Simulation summary

| crystal | space group | case | functional | remark | result |
|---|---|---|---|---|---|
| Zr6CN2 | P-31m | (10-10) surface, 9.8 Å film | HSE06 | doubtful: it includes the strain energy of another functional's geometry | specific surface energy 2.00 J m⁻² |
| CoPtCuAl5 | P4mm | - | PBEsol | - | bulk modulus K 128 GPa |
| YAgTe2 | P-421m | - | HSE06 + SOC | - | undoped electrical conductivity over relaxation time at 900 K 0.0013 ×10¹⁸ per Ω m s |
| TiTa3 | Immm | at 8 gigapascals | PBEsol+DMFT | - | max. long-lived d moment (PM state) 0.206 μB; instantaneous d-shell moment (maximum over sites) 1.620 μB; quasiparticle mass enhancement 1/Z 1.056 |
| Y2Pt4AlSi3 | P-4m2 | - | r²SCAN | - | mean Bader charge on yttrium atoms 1.82 e; mean Bader charge on platinum atoms -2.03 e; mean Bader charge on aluminum atoms 2.00 e; mean Bader charge on silicon atoms 0.82 e |
| antimony arsenide | R3m | - | revPBE | - | formation energy from the elements 0.03 eV/atom |
| Ag3VSeS3 | R3m | - | r²SCAN and r²SCAN+rVV10 | - | total (electronic + ionic) dielectric constant 6.2 |
| HfRu5Al4 | P4/mmm | - | r²SCAN | - | ε2^inter(3 eV) 13; ε2^inter(5 eV) 9.0 |